First-principles data

HSE06 hybrid DFT predicts that Si on Hf's site next to Si on Hf's site in HfZrO4 (space group Pc) (an ordered alloy) (remark: the host may rearrange around Si_Hf–Si_Hf(+2)) has a net spin moment at charge +2 of 2 μ_B.
HSE06 hybrid DFT gives an O dopant on a C site adjacent to a C vacancy ($\mathrm{O_{C}}$–$\mathrm{V_{C}}$) in 4H-silicon carbide a net spin moment at charge +4 of 0 μ_B, a net spin moment at charge +2 of 0 μ_B, a net spin moment at charge +1 of 1 μ_B, a net spin moment at charge 0 of 0 μ_B and a net spin moment at charge -1 of 1 μ_B.
HSE06 hybrid DFT gives a Ga dopant on an In site ($\mathrm{Ga_{In}}$) in c-indium oxide a net spin moment at charge +1 of 1 μ_B and a net spin moment at charge 0 of 0 μ_B.
HSE06 hybrid DFT gives Al on Ga's site next to N on O's site in β-Ga2O3 (space group C2/m) a net spin moment at charge +1 of 0 μ_B, a net spin moment at charge 0 of 1 μ_B and a net spin moment at charge -1 of 0 μ_B.